Simulation summary

Calculations on PdSnTe4 in C2/m with r2SCAN+D3(BJ) yield a min. optical phonon freq. at Γ (imag. as negative) of 55.10 cm⁻¹. Calculations on holes in AuInS in P21/c with HSE06 + SOC yield a (S²σ/τ)_max at T = 300 K of 20 ×10¹⁰ W/(m K² s), a (S²σ/τ)_max at T = 600 K of 52 ×10¹⁰ W/(m K² s) and a (S²σ/τ)_max at T = 900 K of 72 ×10¹⁰ W/(m K² s). Calculations on Cr2Pd9Pt in P4/mmm with r2SCAN yield a Cr 3d orbital occupancy per atom of 4.8, an EF-referenced center of mass of the occupied Cr 3d partial DOS of -1.91 eV, a Pd 4d orbital occupancy per atom of 9.3, an EF-referenced center of mass of the occupied Pd 4d partial DOS of -2.78 eV, a Pt 5d orbital occupancy per atom of 9.0 and an EF-referenced center of mass of the occupied Pt 5d partial DOS of -2.77 eV. With HSE06 + SOC, we obtain for WSe2 (tungsten diselenide) in P-6m2 an undoped conductivity σ along lattice vector a divided by scattering time τ at 900 K of 0.0019 ×10¹⁸ per Ω m s. With PET-OMat-S (machine-learned potential), we obtain for Sn2SiC in P3m1 (+2% [0001] uniaxial strain) a min. optical phonon freq. at Γ (imag. as negative) of 57.71 cm⁻¹. Calculations on free carriers (electrons) in CuGeIrS4 in Imma with HSE06 + SOC yield a peak relaxation-time-normalized power factor at 300 K with S at least 100 μV K⁻¹ in absolute value of 2.9 ×10¹⁰ W/(m K² s), a peak relaxation-time-normalized power factor at 600 K with S at least 100 μV K⁻¹ in absolute value of 10 ×10¹⁰ W/(m K² s) and a peak relaxation-time-normalized power factor at 900 K with S at least 100 μV K⁻¹ in absolute value of 22 ×10¹⁰ W/(m K² s). Calculations on HfRh3Al2 in P4/mmm with r2SCAN yield a heat of formation of -1.06 eV atom⁻¹. With r2SCAN+D3(BJ), we obtain for a two-dimensional structure of Bi5SbS2Te7 in Cm (layer number N = 1) an energy of cleavage of 0.30 J/m². Calculations on the zinc silicon arsenide (110)/zinc selenide (110) interface with r2SCAN+rVV10 (remark: not checked against measurements) yield a VBO (ZnSiAs2 − ZnSe) of 0.77 eV and a CBO (ZnSiAs2 − ZnSe) of 0.32 eV. Calculations on W2MnB2 in P4/mbm with r2SCAN yield a max. atomic moment of 2.43 μB, a net magnetization of 0.00 T, an absolute spin polarisation at the Fermi level of 0.00 % and an energetic preference for ferromagnetism over the lowest-lying alternative ordering of -38 meV per magnetic atom. With r2SCAN + SOC, we obtain for Rb3InP2 in P-1 a valence-band spin splitting of 0.00 meV, a coefficient α of the SOC-induced valence-band spin splitting of 0.00 eV Å, a CB spin splitting of 0.00 meV and a spin-splitting parameter α of the conduction band of 0.00 eV Å. Calculations on the gallium phosphide–InxGa1−xP (x = 0.125) heterointerface, strained to In0.125Ga0.875P (001) with HSE06 + SOC yield a CBO (In0.125Ga0.875P − GaP) of 0.108 eV, a VBO (GaP − In0.125Ga0.875P) of 0.021 eV, a calculated band gap Eg of GaP of 2.069 eV and a calculated band gap Eg of In0.125Ga0.875P of 2.197 eV. Calculations on BaPd(PO4)2 in R-3 with r2SCAN yield an electric field gradient Vzz at Ba of 12.7 ×10²¹ V/m², an EFG asymmetry (Ba) of 0.00, an abs(CQ) for Ba of 72.4 MHz, a max. NQR freq. (Ba) of 36.2 MHz, an electric field gradient Vzz at P of -1.80 ×10²¹ V/m² and an EFG asymmetry (P) of 0.00. Calculations on PdTl2 in I4/mcm with r2SCAN yield a net magnetization of 0.00 μB/atom. Calculations on Ra2CaSeO6 in Fm-3m with r2SCAN yield a shortest Se–O distance of 1.83 Å, a shortest Ca–O distance of 2.33 Å and a shortest Ra–O distance of 2.96 Å. With r2SCAN, we obtain for BaGeOF4 in Pbcm a me* of 0.58 m₀. With r2SCAN, we obtain for CsAm(SO4)2 in P-3 an electric field gradient Vzz at Cs of 5.96 ×10²¹ V/m², an EFG asymmetry (Cs) of 0.00, an abs(CQ) for Cs of 0.495 MHz, a max. NQR freq. (Cs) of 0.106 MHz, an electric field gradient Vzz at S of -2.87 ×10²¹ V/m² and an EFG asymmetry (S) of 0.00. With r2SCAN-L, we obtain for SrNiAs2 in Cmcm (remark: doubtful) a density of states within about 0.2 eV of the Fermi energy of 0.343 states/eV per atom. With r2SCAN, we obtain for 4H-gold in P63/mmc an ε2 at 0.5 eV excluding the intraband (Drude) term of 2.3, an ε2 at 0.75 eV excluding the intraband (Drude) term of 2.4, an ε2 at 1 eV excluding the intraband (Drude) term of 1.4, an ε2 at 1.25 eV excluding the intraband (Drude) term of 6.4, an ε2 at 1.5 eV excluding the intraband (Drude) term of 2.0 and an ε2 at 2 eV excluding the intraband (Drude) term of 2.2. Calculations on ε-InSe in P-6m2 (+1.5% uniaxial strain along [11-20], other dimensions held) with LDA yield a strain energy per atom of 1.276 meV per atom and a σ (uniaxial, tension positive) of 1.016 GPa. Calculations on MgGa2Se2S2 in C2 (on the lattice of MgAl2Se2S2) with HSE06 yield a me* of 0.20 m₀. Calculations on Ba2Cu(PO4)2 in C2/m (at 600 K) with r2SCAN yield a phonon thermal conductivity in the a direction inside one 100 nm grain of 1.2 W m⁻¹ K⁻¹, a lattice thermal conductivity along the b axis within a single 100 nm grain of 1.6 W m⁻¹ K⁻¹ and a lattice thermal conductivity along the c axis within a single 100 nm grain of 1.1 W m⁻¹ K⁻¹. With r2SCAN, we obtain for Cu2ZnGeSe2S2 in Pmn21 a √⟨u²⟩ per Cartesian component for Cu at 0 K of 0.052 Å, a √⟨u²⟩ per Cartesian component for Zn at 0 K of 0.048 Å, a √⟨u²⟩ per Cartesian component for Ge at 0 K of 0.040 Å, a √⟨u²⟩ per Cartesian component for Se at 0 K of 0.041 Å and a √⟨u²⟩ per Cartesian component for S at 0 K of 0.050 Å. Calculations on MnFe14Ge in Cmmm with r2SCAN yield a net magnetization of 2.41 T and a spin polarisation P(EF) of -48 %. Calculations on Fe2Ni9Rh in P4/mmm with r2SCAN yield a ratio of absorption cross-section to particle volume for a small sphere suspended in water at wavelengths of 400 to 700 nm of 11 μm²/μm³ and a ratio of absorption cross-section to particle volume for a small sphere suspended in water at wavelengths of 700 to 1350 nm of 3.6 μm²/μm³. With r2SCAN, we obtain for Bi4O7 in P-1 ((100) plane strained biaxially by +1.5%) a min. optical phonon freq. at Γ (imag. as negative) of 45.81 cm⁻¹, an average ε∞ of 6.013 and a directionally averaged long-wavelength refractive index of 2.452. Calculations on CsSb(AsO4)2 in P-3 with r2SCAN yield an abs(CQ) for Sb of 12.3 MHz, a max. NQR freq. (Sb) of 3.68 MHz, an electric field gradient Vzz at As of -13.0 ×10²¹ V/m², an EFG asymmetry (As) of 0.00, an abs(CQ) for As of 97.6 MHz and a max. NQR freq. (As) of 48.8 MHz. Calculations on Y3Mg3RhIr2 in P-62m with r2SCAN yield a real relative permittivity (n² − k²) at 633 nm of -3.8 and an imaginary permittivity ε″ at 633 nm of 21. Calculations on Y8GaSe4S3 in R-3m with r2SCAN (remark: metallic, and in good metals electrons carry most of the heat) yield a bulk-to-shear modulus ratio of 1.61, a speed of sound (longitudinal) of 5.29 km s⁻¹, a speed of sound (transverse waves) of 3.09 km s⁻¹, a Debye velocity of 3.43 km s⁻¹, a Debye temperature (ΘD) of 358 K and a minimum lattice contribution to the thermal conductivity of 0.78 W m⁻¹ K⁻¹. With r2SCAN+rVV10, we obtain for YIr2 (111) on rhenium (0001) an ideal work of separation of 4.15 J/m², a shortest nearest-neighbour distance across the interface of 2.62 Å and a ΔΦ (YIr2 relative to Re) of -1.27 eV. Calculations on the (110) surface of Ta4Fe4Si7 in I4/mmm (ending in 3 Si over 4 Fe and, on the other side, ending in 2 Si over Ta) with r2SCAN yield an average surface energy of the two slab faces of 2.22 J/m² and a mean tensile surface stress τ (in-plane average) of 1.7 N/m. With r2SCAN+U+rVV10, we obtain for CsCoCl3 (cesium cobalt trichloride) in P63/mmc a me* in the ab plane of 36 m₀.